First-principles data

1. GaScN2 (Cm): PET-MAD-S 1.6 (machine-learned potential) cell volume 205.5 Å³, number of formula units Z 4, volume per atom 12.85 Å³
2. Sb4Te3 (R-3m): DFT (LDA) unit cell volume (hexagonal axes, 42 atoms) 1273 Å³
3. Co (Fm-3m): DFT-PBE volume of the unit cell 43.72 Å³, number of atoms in the cell 4, volume per atom 10.93 Å³
4. Th2Si(P2O7)3 (#11): DFT (r2SCAN) cell volume V 865.2 Å³, number of formula units Z 2
5. ScTaIr2Sb2 (#31): DFT (r2SCAN) cell volume V (Z = 2) 244.0 Å³
6. KNaIn2Si2 (#99): DFT (r2SCAN) unit cell volume 160.3 Å³, number of formula units Z 1, volume per atom 26.71 Å³
7. Ba2AuGa2 (#15): DFT (r2SCAN) unit cell volume 579.6 Å³, number of atoms in the cell 20
8. KAg3Sn4Ge3Si3As12 (C2): r²SCAN+rVV10 unit-cell volume 1271 Å³, number of atoms in the cell 52